Compound	Symmetry	Theory	Remark	Result
GaAl4P5	Imm2	r²SCAN	-	unit cell volume 410.0 Å³; number of atoms in the cell 20
tetragonal MoSbO4	P-42_1m	HSE	-	cell volume 159.2 Å³; number of formula units Z 2
LiMgSeH	R-3m	HSE	-	cell volume V (hexagonal axes, Z = 6) 439.8 Å³
monoclinic Al2V2O7 (aluminum vanadium oxide)	C2/c	r2SCAN+U	-	conventional cell volume (Z = 4) 502.0 Å³
MgZn4S5	I-4m2	PET-MAD-S 1.6 (machine-learned potential)	-	volume of the conventional unit cell 403.2 Å³; number of formula units Z 2
Sn3SeS2	C2/m	r²SCAN	-	volume of the unit cell (12 atoms) 304.5 Å³
cubic Fe3Si (iron silicide)	Fm-3m	rVV10	-	unit cell volume (Z = 4) 177.1 Å³
rhombohedral Ta9Pt2C8 (tantalum platinum carbide)	R-3m	r²SCAN	-	cell volume V (hexagonal axes) 686.3 Å³; number of atoms in the cell 57
Mn2Fe8C	Pmma	r²SCAN	-	conventional cell volume (Z = 2) 254.3 Å³
VCd3	Pm-3m	MACE-MPA-0 (machine-learned potential)	-	unit cell volume 79.19 Å³; number of formula units Z 1
cubic CaSb2O6	Fm-3m	GGA-PBE	-	cell volume 483.9 Å³; number of formula units Z 4
hexagonal HfLiZn intermetallic	P-6m2	GGA-PBEsol	-	volume of the conventional unit cell 48.85 Å³; number of formula units Z 1
monoclinic K2GeSeTe	P2_1/m	GGA-PBEsol	-	unit cell volume (10 atoms) 350.9 Å³
tetragonal HfTaN (hafnium tantalum nitride)	P4/nmm	GGA-PBEsol	-	volume of the unit cell (6 atoms) 83.10 Å³
hexagonal BaAgAs (barium silver arsenide)	P6_3/mmc	MACE-MPA-0 (machine-learned potential)	-	cell volume V 169.7 Å³; number of formula units Z 2
trigonal PdNi6In3Sn2 intermetallic	P-3m1	GGA-PBEsol	-	unit cell volume (12 atoms) 175.5 Å³; volume per atom 14.62 Å³
Ba2TiMnO6	Fm-3m	GGA-PBEsol	not the ground state	unit cell volume (40 atoms) 481.1 Å³
ilmenite-type CaSnO3	-	LDA	-	unit-cell volume (hexagonal axes) 388.7 Å³; number of formula units Z 6; volume per atom 12.96 Å³
orthorhombic IrFe6Ru2 intermetallic	Immm	PET-OMat-S (machine-learned potential)	-	cell volume 209.6 Å³; number of formula units Z 2; volume per atom 11.65 Å³
cubic TaIrCo4 intermetallic	F-43m	HSE	-	cell volume V 305.7 Å³; number of formula units Z 4
NiRhPt2	P4/mmm	r²SCAN	-	unit-cell volume 55.64 Å³; number of atoms in the cell 4
orthorhombic InSbSe	Pnma	r2SCAN+rVV10	-	unit-cell volume (12 atoms) 376.4 Å³; volume per atom 31.37 Å³
Bi2W2O9	Pbcn	r2SCANh	-	unit cell volume 702.5 Å³; number of atoms in the cell 52
trigonal HgCd3S2Te2	P3m1	HSE	-	unit-cell volume 242.0 Å³; number of formula units Z 1